Computed values

r2SCAN predicts that tetragonal Y3Mg2 (space group P4/mmm) has a K_0 of 43 GPa.
PBEsol predicts that monoclinic CaPbS2 (space group C2/m) has a K_0 of 60 GPa.